DFT results

ZrCoRhIn (space group F-43m) (double counting: fixed, bands: r2scan, kelvin: 600) was studied in r²SCAN+DMFT at 600 K with a fixed double counting, where its magnetic ions' share of the states at the poorer edge of the gap by DMFT, taken as 0 if there is no gap or a wide band sets it equals 0.00 % and its electronic heat capacity coefficient by DMFT equals 26.4 mJ/(mol K²). Within r2SCAN, Ba3In2Si4 (space group C2/m) is found to have an energy above hull of 102 meV/atom, a cohesive energy of 3.71 eV/atom, a states at Fermi level of 0.18 per eV per atom, an unenhanced Sommerfeld coefficient of 3.87 mJ/(mol K²) and a density of 4.94 g/cm³. ordered YbGe0.75Si0.25 (space group Pmm2) was studied in r2SCAN, where its energy above hull equals 5 meV/atom, its cohesive energy equals 3.85 eV/atom, its states at Fermi level equals 0.93 per eV per atom, its unenhanced Sommerfeld coefficient equals 4.40 mJ/(mol K²), its density equals 8.59 g/cm³ and its formation energy with spin-orbit coupling equals -0.811 eV/atom. Within r2SCAN, ordered NiGe0.25Si0.75 (space group P21/m) is found to have an isochoric heat capacity (50 K) of 6.2 J/(mol K), an isochoric heat capacity (100 K) of 21.8 J/(mol K), an isochoric heat capacity (200 K) of 38.4 J/(mol K), an isochoric heat capacity (298 K) of 44.2 J/(mol K), an isochoric heat capacity (600 K) of 48.4 J/(mol K) and an isochoric heat capacity (1000 K) of 49.4 J/(mol K). Within r2SCAN, U2Co3Ge (space group P63/mmc) is found to have an energy above hull of 0.0 meV/atom, a cohesive energy of 5.10 eV/atom, a states at Fermi level of 0.99 per eV per atom, an unenhanced Sommerfeld coefficient of 13.98 mJ/(mol K²), a density of 13.8 g/cm³ and a formation energy with spin-orbit coupling of -0.305 eV/atom. NiSbAs (space group Pmn21) was studied in PBEsol+DMFT, where its electronic heat capacity coefficient γ equals 3.564 mJ/(mol K²). Mn2CrGeS6 (space group R3) was studied in r2SCAN, where its energy above hull equals 130 meV/atom, its cohesive energy equals 3.88 eV/atom, its states at Fermi level equals 0.25 per eV per atom, its unenhanced Sommerfeld coefficient equals 5.9 mJ/(mol K²) and its density equals 3.93 g/cm³. Within r2SCAN, HfPd2 (space group I4/mmm) is found to have an energy above hull of 9 meV/atom, a cohesive energy of 5.67 eV/atom, a states at Fermi level of 0.58 per eV per atom, an unenhanced Sommerfeld coefficient of 4.14 mJ/(mol K²), a density of 12.87 g/cm³ and a formation energy with spin-orbit coupling of -0.817 eV/atom.